compound  space group  case  theory  remark  result
PtTeSe/PtS₂ bilayer  -  -  HSE06 with r2SCAN's spin-orbit shift  -  calculated lower sheet's gap 2.62 eV; calculated upper sheet's gap 1.13 eV
Ge64O  P-43m  -  r2SCAN meta-GGA  -  field gradient Vzz (O) 0.00 ×10²¹ V/m²
monoclinic magnesium sulfite (MgSO₃)  #14  -  r2SCAN meta-GGA  -  distance to the next valence band 0.00 eV
tetragonal Pd₁₅CuIn₄  #123  -  r2SCAN meta-GGA  -  states at the Fermi level per eV per atom of its element (Pd 4d) 0.71; states at the Fermi level per eV per atom of its element (Cu 3d) 0.16; states at the Fermi level per eV per atom of its element (In 5s) 0.15; states at the Fermi level per eV per atom of its element (In 5p) 0.14
triclinic BaFeBP₂O₉  #2  -  r2SCAN+U  -  electrons per atom (filled shells, Ba 5p) 6.0; band centre from the valence band top (filled shells, Ba 5p) -10.73 eV; electrons per atom (filled shells, Fe 3d) 5.6; band centre from the valence band top (filled shells, Fe 3d) -5.48 eV; electrons per atom (filled shells, B 2p) 1.1; band centre from the valence band top (filled shells, B 2p) -6.32 eV
rhombohedral Mg₂MnHfO₆  #146  -  r2SCAN+U  -  rms displacement along one axis at 0 K (Mg) 0.049 Å; rms displacement along one axis at 0 K (Mn) 0.033 Å; rms displacement along one axis at 0 K (Hf) 0.027 Å; rms displacement along one axis at 0 K (O) 0.052 Å
Y (0001) on an aluminium diboride-type ScB₂ (101̄1) substrate  -  -  r2SCAN+rVV10  -  work of separation 2.86 J/m²; work of adhesion (at most twice the metal's surface energy) 2.42 J/m²; contact angle 0 degrees; spacing 2.11 Å
hexagonal VMoS₄  #187  -  r2SCAN+rVV10  -  bulk over shear modulus 1.58; longitudinal sound speed 4.81 km/s; transverse sound speed 2.82 km/s; mean sound speed 3.13 km/s; Debye temperature 356 K; minimum lattice thermal conductivity 0.85 W/(m K)
BaCu2F7  C2/c  at 300 K  r2SCAN meta-GGA  -  cubic forces at classical thermal displacements percent of harmonic 22; four phonon percent of heat carrying phonons scattering 8; tunnelling percent of conductivity 24
monoclinic ordered Ca₃BiAs₀.₅P₀.₅  #14  -  r2SCAN+rVV10 shifted to the HSE06 gap  -  refractive index at 589 nm (nearly perpendicular to the ab plane) 4.01; refractive index at 589 nm (at 7° from a) 4.09; refractive index at 589 nm (along b) 4.22
triclinic BaSrLaBiO₆  #2  CB electrons  r2SCAN + SOC  -  highest power factor over relaxation time (300 K) 7.4 ×10¹⁰ W/(m K² s); highest power factor over relaxation time (600 K) 22 ×10¹⁰ W/(m K² s); highest power factor over relaxation time (900 K) 36 ×10¹⁰ W/(m K² s)
orthorhombic Ba₂ZnBi₂  #72  H interstitial (Hᵢ), in the growth regime where the defect forms most readily  r2SCAN+rVV10 with HSE06 band edges  further charges may be stable  formation energy with Fermi level in mid gap 1.13 eV